{"compound": "NbRu4Mo intermetallic", "space_group": "P-6m2, no. 187", "method": "GGA-PBEsol", "volume of the unit cell (Z = 1) [Å³]": 86.50}
{"compound": "cadmium bismuth antimonide (CdBiSb)", "space_group": "P1, no. 1", "method": "r2SCAN+rVV10", "volume of the unit cell (6 atoms) [Å³]": 174.0}
{"compound": "zirconium ruthenium silicide (Zr2RuSi3)", "space_group": "P6_3/mmc, no. 194", "method": "vdW-DF3-opt1", "volume of the unit cell [Å³]": 182.6, "number of atoms in the cell": 12}
{"compound": "lithium copper indium telluride (LiCuIn2Te4)", "space_group": "I-4, no. 82", "method": "r2SCAN+rVV10", "volume of the unit cell [Å³]": 497.1, "number of formula units Z": 2}
{"compound": "lead copper oxide (PbCu3O6)", "space_group": "C2/m, no. 12", "method": "r²SCAN", "volume of the unit cell [Å³]": 254.4, "number of atoms in the cell": 20, "volume per atom [Å³]": 12.72}
{"compound": "In5N2PAs2", "space_group": "Imm2, no. 44", "method": "GGA-PBEsol", "volume of the unit cell (Z = 2) [Å³]": 433.8, "volume per atom [Å³]": 21.69}
{"compound": "MgNi2(BO3)2", "space_group": "P2/m", "method": "r2SCAN+U", "volume of the unit cell [Å³]": 202.2, "number of atoms in the cell": 22}
{"compound": "K2SnO3", "space_group": "Pnma", "method": "r²SCAN", "volume of the unit cell [Å³]": 418.8, "number of formula units Z": 4}